compound, space group, functional, remark, result
Mg3HgO2S2, C2, MACE-MPA-0+D3(BJ) (machine-learned potential), -, unit cell volume 281.0 Å³; number of atoms in the cell 16
hcp Mg, -, SevenNet-0 (machine-learned potential), -, unit cell volume 45.91 Å³; number of atoms in the cell 2; volume per atom 22.95 Å³
Ca2InSbN4, Pmn21, HSE06, -, unit cell volume 264.3 Å³; number of atoms in the cell 16
Sn4SiGe3, "Cm, no. 8", r²SCAN, -, unit cell volume 453.5 Å³; number of formula units Z 2
WCl4, C2/m, PBEsol, -, unit cell volume 496.2 Å³; number of atoms in the cell 20
Pb2ScKO6, "Amm2, no. 38", r²SCAN, -, unit cell volume 305.6 Å³; number of formula units Z 2
RbBi2F7, Cmm2, r²SCAN, -, unit cell volume 360.8 Å³; number of formula units Z 2; volume per atom 18.04 Å³
GaMn8Ti3, "Cm, no. 8", r²SCAN, -, unit cell volume (24 atoms) 337.7 Å³
AlH3, "R-3c, no. 167", PBE, doubtful, "unit cell volume (hexagonal axes, Z = 6) 206.9 Å³"
Na3Er4CuPd24O32, R3, PBEsol, -, "unit cell volume (hexagonal axes, Z = 3) 2237 Å³"
ReTiHf2, "Fm-3m, no. 225", r2SCAN+rVV10, -, unit cell volume (Z = 4) 292.2 Å³; volume per atom 18.26 Å³
SnBeAg2Te4, "I-4, no. 82", HSE06, -, unit cell volume 484.6 Å³; number of atoms in the cell 16
MoNbN, "P4/nmm, no. 129", PBEsol, -, unit cell volume 72.91 Å³; number of atoms in the cell 6
Zn3HgS2Se2, R3m, PBEsol, -, unit cell volume (hexagonal axes) 534.0 Å³; number of atoms in the cell 24
ZnPdCoHf, "F-43m, no. 216", r²SCAN, -, unit cell volume (16 atoms) 239.4 Å³
Hg2SSe, "P3m1, no. 156", PBEsol, -, unit cell volume 109.0 Å³; number of atoms in the cell 4; volume per atom 27.25 Å³